First-principles data

formula & symmetry & functional & median optical transition energy [eV] & directionally averaged hole effective mass (harmonic mean) [m₀] \\
\hline
SnTiO3 & R-3c & DFT-PBEsol & 4.407 & 0.409 \\